Computed values

Formula  Space group  Case  Functional  Remark  Result
CsTaF6  R-3  (10-10) surface  r²SCAN+rVV10  -  E_surf 0.22 J/m²
Mg3HgTe4  P-43m  -  r²SCAN+rVV10  -  average phonon frequency of the Mg atoms 228 cm-1; average phonon frequency of the Hg atoms 58 cm-1; average phonon frequency of the Te atoms 97 cm-1
triclinic SrZr(PO₄)₂  P1̄  Zr_Sr defect  r²SCAN with HSE06 band edges  further charges may be stable  unpaired-electron count n_unp at a net charge of +2 0.00; unpaired-electron count n_unp at a net charge of +1 1
tetragonal AgInSn₂Se₂S₄ (001)  I4₁/amd  -  DFT (r2SCAN)  -  VBM depth below vacuum 5.83 eV
CoNi4  I4/m  -  BLYP  -  total magnetic moment per atom 0.80 μB/atom
hexagonal Zr₃SnC₂  P6₃/mmc  -  hybrid DFT (HSE06)  -  theoretical electronic band gap 0.00 eV
rhombohedral Ga₅P₄As  R3m  -  DFT (PBEsol)  -  bulk modulus B0 82 GPa
monoclinic TlBa₂BiO₆  P2₁/c  -  hybrid DFT (HSE06)  -  theoretical minimum direct band gap 0.62 eV; theoretical Eg (with SOC) 0.60 eV
orthorhombic Te₂SO₇  Pmn2₁  Tb_Te defect, under the most favorable growth conditions for the defect  r²SCAN+rVV10 with HSE06 band edges  The perfect crystal gains by a distortion that a defect or a carrier set off in another calculation, so it is probably unstable at 0 K, and these numbers are for the undistorted form  formation energy in the +1 charge state with the Fermi level at the valence band maximum 0.58 eV; formation energy in the -1 charge state with the Fermi level at the valence band maximum 2.43 eV
tetragonal KAgF₄  I4/mcm  -  r²SCAN shifted to the HSE06 gap  -  real part of the refractive index at 589 nm with the electric field perpendicular to c 1.60; real part of the refractive index for E ∥ c at 589 nm 1.74
monoclinic Ca₆Sb₂PS  P2₁/c  -  r²SCAN+rVV10  -  Vzz at the S nucleus -2.22 ×10²¹ V/m²; S quadrupolar asymmetry parameter ηQ 0.86; magnitude of e²qQ/h at the S site 3.72 MHz; highest S NQR frequency 2.08 MHz
rhombohedral CaGeO₃ (112̄0)  R3̄  slab thickness = 5.2 Å  DFT (PBEsol)  -  VBM depth below vacuum 6.14 eV